Computed values

formula & space group & method & result \\
\hline
HfTiAs & I4/mmm & r2SCAN & unit cell volume 206.8 Å³; number of atoms in the cell 12 \\
TaIrPdNi & I$\bar{4}$m2 & r2SCAN & unit cell volume 113.5 Å³; number of formula units Z 2; volume per atom 14.18 Å³ \\
ZrCrN & P4/nmm & SCAN & conventional cell volume 72.47 Å³; number of formula units Z 2 \\
SrZn2As2 & P-3m1 & PW91 & unit cell volume 115.2 Å³; number of atoms in the cell 5; volume per atom 23.04 Å³ \\
KAs$_{4}$O$_{6}$I & P6/mmm & vdW-DF3-opt2 & unit-cell volume 223.6 Å³; number of atoms in the cell 12; volume per atom 18.63 Å³ \\
ordered Hf$_{0.6}$Ti$_{0.4}$O$_{2}$ & I4/mmm & r2SCAN & conventional cell volume 303.1 Å³; number of atoms in the cell 30; volume per atom 10.10 Å³ \\
HfZrMnSi$_{2}$ & C2/m & PBEsol & unit cell volume (Z = 4) 314.1 Å³ \\
CsSb2O3Br & R3m & r2SCAN+rVV10 & unit cell volume (hexagonal axes, 21 atoms) 544.9 Å³ \\
Mg$_{3}$La$_{3}$Tl$_{2}$Ga & P$\bar{6}$ & PBE & cell volume (Z = 1) 250.6 Å³; volume per atom 27.84 Å³ \\
ordered Cs$_{0.5}$Li$_{0.5}$AuS & C2/m & PBE & unit-cell volume (12 atoms) 395.0 Å³ \\
ZrTiSi$_{2}$ & Pmn2$_{1}$ & PBE & conventional cell volume 130.8 Å³; number of formula units Z 2 \\
Ni5Al3 & Cmmm & EAM (force field) & unit cell volume 178.7 Å³; number of atoms in the cell 16 \\
K3P11 & R32 & r2SCAN+rVV10 & unit cell volume (hexagonal axes) 1240 Å³; number of atoms in the cell 42 \\
TiCrAs & P$\bar{6}$2m & r2SCAN & unit-cell volume (Z = 3) 125.3 Å³ \\
YRu$_{2}$Cu$_{2}$C & P4/mmm & SevenNet-0 (machine-learned potential) & unit cell volume 88.33 Å³; number of atoms in the cell 6 \\
CoPtO$_{2}$ delafossite & - & r2SCAN & unit cell volume (hexagonal axes) 122.8 Å³; number of atoms in the cell 12 \\